crystal & symmetry & case & functional & remark & result \\
\hline
Ru2ZrGe & Fm-3m & - & r2SCAN with spin–orbit coupling & - & r2SCAN+SOC band gap 0.09 eV \\
La3Al2 & Immm & - & DFT (r2SCAN) & - & modulus of rigidity (G) 26.7 GPa; elastic modulus 67.4 GPa; Poisson's ratio (μ) 0.26; crystal density 5.34 g/cm³; inverse volume compressibility 44.6 GPa; A^U 0.61 \\
BAs(111)B/TiO$_2$(110) [P4$_2$/mnm] interface & - & - & r2SCAN+rVV10 with HSE06 band edges & - & valence-band offset (BAs minus TiO$_2$) 3.13 eV; conduction-band offset (BAs minus TiO$_2$) 1.51 eV \\
O3 S1 Zn4 & I$\bar{4}$2m & n-type carriers & r2SCAN with spin–orbit coupling & - & thermopower at 600 K for a doping level of 1e+18 cm⁻³ -370 uV/K; thermopower at 600 K for a doping level of 1e+19 cm⁻³ -184 uV/K; thermopower at 600 K for a doping level of 1e+20 cm⁻³ -60 uV/K \\
Cl9 Cs3 Sc2 & R$\bar{3}$c & - & r2SCAN+rVV10 & - & E_above_hull 0.0 meV per atom; energy of cohesion 4.16 eV atom⁻¹; crystal density 3.28 g/cm³ \\
NiGeF6 & P-31c & at 300 K & r2SCAN+U & - & third- to second-order force ratio F$_3$/F$_2$ in percent at classical thermal displacements 16; percent of heat-carrying phonon scattering due to four-phonon processes 7; percentage contribution of tunneling to thermal conductivity 5 \\
Mn1 O12 Rb2 U3 & R$\bar{3}$m & - & hybrid DFT (HSE06) & - & theoretical bandgap energy 3.00 eV \\
Al1 As3 Ga4 N2 & R3m & under an applied pressure of 10 GPa & hybrid DFT (HSE06) & - & D(E) averaged from about 0.2 eV below to about 0.2 eV above E$_F$ 0.047 states/eV per atom \\
Li1 Sm2 Te5 Y1 & Cmc2$_1$ & - & r2SCAN+rVV10 & - & crystal density 6.13 g/cm³; energy above the lowest-energy combination of other phases 33 meV per atom \\
Mg3 Mo1 N4 & Pmn2$_1$ & (010) biaxial strain, ε = -0.75% & DFT (r2SCAN) & - & strain energy 1.038 meV per atom; half-trace of the in-plane stress tensor (compression negative) -1.515 GPa \\
Sc2TiVO6 & R3 & - & DFT-PBEsol & not the ground state; doubtful: the gap is so narrow that the bands may be inverted & electron effective mass m* 1.98 m_0 \\
SrMg11Ag & C2/m & (001) surface, ending in SrMg2 over 2 Mg & DFT (r2SCAN) & - & electron work function 3.15 eV \\
C2 Hf2 Ti1 & C2/m & - & r2SCAN, harmonic & - & highest phonon frequency calculated with r2SCAN 656 cm^-1; softest cell-doubling zone-boundary phonon in r2SCAN (imaginary frequencies given as negative) 71 cm^-1; first phonon band gap edge ratio from r2SCAN (upper/lower, 1 when there is no gap) 1.06; volumetric lattice heat capacity C$_V$/V at 298 K from r2SCAN harmonic phonons 2.308 MJ/(m³·K) \\
Mg1 Nb5 O8 & P4/m & - & DFT (r2SCAN) & - & principal component of the electric field gradient at the magnesium site 0.18 ×10²¹ V/m²; EFG asymmetry (Mg) 0.00; absolute value of eQV_zz/h at the magnesium nucleus 0.888 MHz; frequency of the uppermost Mg NQR line 0.266 MHz \\
Bi2 Fe1 Pd1 Zr2 & I$\bar{4}$2d & - & r2SCAN shifted to the HSE06 gap & - & theoretical absorption threshold measured from the band-gap energy 0.61 eV; direct-transition absorption onset at α = 10 × 10⁴ cm⁻¹ 1.77 eV; α$_{dir}$(589 nm) 62 per μm; ideal solar cell efficiency for a 0.5 μm thick absorber with direct absorption only 16.8 % \\
MoMnPt2 & P4/mmm & - & DFT (r2SCAN) & - & bare Drude plasma energy 3.07 eV; lowest unscreened intraband plasma energy over electric-field directions 2.03 eV; energy of the lowest plasmon mode 11.89 eV; total solar absorptance of an opaque surface 37 %; visible light transmission (VLT) through a 10 nm film 12 %; spectral extent of optical hyperbolicity 0.00 eV \\